formula & space group & functional & result \\
\hline
hcp Sc & P63/mmc & DFT (r2SCAN) & imaginary part of the interband dielectric function at 0.5 eV 21; imaginary part of the interband dielectric function at 0.75 eV 27; imaginary part of the interband dielectric function at 1 eV 26; imaginary part of the interband dielectric function at 1.25 eV 23; imaginary part of the interband dielectric function at 1.5 eV 20; imaginary part of the interband dielectric function at 2 eV 20 \\
Sr2ZnFeO6 & Fm-3m & r2SCAN+U & imaginary part of the interband dielectric function at 3 eV 4.6; imaginary part of the interband dielectric function at 5 eV 2.1 \\
Pa3PuO8 & Pm-3m & r2SCAN+U & imaginary part of the interband dielectric function at 3 eV 0.88; imaginary part of the interband dielectric function at 5 eV 3.9 \\
Fe3Ni4 & Immm & DFT (r2SCAN) & imaginary part of the interband dielectric function at 3 eV 16; imaginary part of the interband dielectric function at 5 eV 5.0 \\
LaAu2Ga2 & I4/mmm & DFT (r2SCAN) & imaginary part of the interband dielectric function at 0.5 eV 45; imaginary part of the interband dielectric function at 0.75 eV 33; imaginary part of the interband dielectric function at 1 eV 32; imaginary part of the interband dielectric function at 1.25 eV 22; imaginary part of the interband dielectric function at 1.5 eV 16; imaginary part of the interband dielectric function at 2 eV 15 \\
La3Pd5 & P-62m & DFT (r2SCAN) & imaginary part of the interband dielectric function at 3 eV 13; imaginary part of the interband dielectric function at 5 eV 8.8 \\
Ba2Au3Al & Pmm2 & DFT (r2SCAN) & imaginary part of the interband dielectric function at 3 eV 5.3; imaginary part of the interband dielectric function at 5 eV 6.0 \\
Hf2CAs & P6_3/mmc & DFT (r2SCAN) & imaginary part of the interband dielectric function at 3 eV 13; imaginary part of the interband dielectric function at 5 eV 9.5 \\